With BLYP, we obtain for TiNiGe (space group Pnma, No. 62) a volume of the conventional unit cell (Z = 4) of 175.9 Å³ and a volume per atom of 14.65 Å³.
Calculations on CuHg2AlSe4 (space group I-4) with r²SCAN+D3(BJ)-ATM yield a volume of the conventional unit cell of 398.6 Å³ and a number of formula units Z of 2.
Calculations on BaBi₂ (space group P2₁/m, No. 11) with r²SCAN+rVV10 yield a volume of the conventional unit cell (6 atoms) of 224.3 Å³.
With PET-OMat-S (machine-learned potential), we obtain for 2H-GeC a volume of the conventional unit cell (Z = 2) of 48.84 Å³.
Calculations on NbMoTe₄ (space group Cm, No. 8) with r²SCAN+rVV10 yield a volume of the conventional unit cell of 312.9 Å³ and a number of formula units Z of 2.
Calculations on Fe6NiPt (space group P4/mmm) with PET-OMat-S (machine-learned potential) (remark: doubtful: it relaxed to a cell whose proportions differ from the given one's by over 8%) yield a volume of the conventional unit cell of 98.08 Å³, a number of formula units Z of 1 and a volume per atom of 12.26 Å³.
Calculations on SrLu₂HfO₆ (space group R3̄, No. 148) with MACE-MPA-0+D3(BJ) (machine-learned potential) yield a volume of the conventional unit cell (hexagonal axes) of 445.1 Å³ and a number of formula units Z of 3.
Calculations on BaFeNiAs₂ (space group I4̄m2, No. 119) with r²SCAN yield a volume of the conventional unit cell (10 atoms) of 205.9 Å³.